Formula  Space group  System  Theory  Bulk modulus K [GPa]
orthorhombic potassium magnesium chloride  -  -  DFT (r2SCAN)  35
HfPdGa  P-6m2  -  hybrid DFT (HSE06)  144
MgZn3Se4  I-42m  -  DFT (r2SCAN)  61
Cs2Cd3Te4  Ibam  -  r2SCAN+rVV10  20
LiAlBPN4  I-4  -  DFT (r2SCAN)  236
YAgTeSe  P2_1  -  r2SCAN+rVV10  54
TaIr2Ge2  Pnnm  -  DFT (r2SCAN)  225
TiSe  P-6m2  on the lattice of ZrSe  DFT-PBEsol  56